First-principles data

When strontium dioxide (Cmcm, orthorhombic) is calculated with r²SCAN, the unit-cell volume is 208.5 Å³ and the number of atoms in the cell is 12.
When AgBiOS (P4/nmm, tetragonal) is calculated with HSE06+D3, the cell volume (8 atoms) is 135.0 Å³.
We ran PET-OMat-S (machine-learned potential) on CSiGe2 (Pmm2, orthorhombic) (remark: doubtful: it relaxed to a cell whose proportions differ from the given one's by over 8%) and found that its cell volume (Z = 1) is 65.39 Å³ and its volume per atom is 16.35 Å³.
We ran r2SCAN+U on cubic spinel cadmium dichromium tetraoxide and found that its conventional cell volume is 641.8 Å³ and its number of formula units Z is 8.
We ran HISS on silver indium disulfide (Pmn2_1, orthorhombic) and found that its unit-cell volume (8 atoms) is 199.0 Å³ and its volume per atom is 24.88 Å³.
When TiNb3C4 (Cmmm, orthorhombic) is calculated with r²SCAN, the unit cell volume is 175.8 Å³ and the number of formula units Z is 2.
When CrOsO6 (P4/mbm, tetragonal) is calculated with r²SCAN, the conventional cell volume is 190.2 Å³ and the number of formula units Z is 2.
When lanthanum yttriate (P3m1, trigonal) is calculated with LDA, the unit cell volume (5 atoms) is 71.28 Å³.
When Ag2CuSnTe4 (I-42m, tetragonal) is calculated with GGA-PBEsol, the unit cell volume is 478.3 Å³ and the number of atoms in the cell is 16.
We ran rVV10 on WCo (Pmma, orthorhombic) and found that its unit cell volume is 53.48 Å³ and its number of atoms in the cell is 4.
We ran GGA-PBEsol on Ti2CoAl8 (P4/mmm, tetragonal) and found that its cell volume V (11 atoms) is 166.6 Å³.
When monoclinic cadmium dihydroxide is calculated with r2SCAN+rVV10, the unit cell volume is 196.0 Å³ and the number of formula units Z is 4.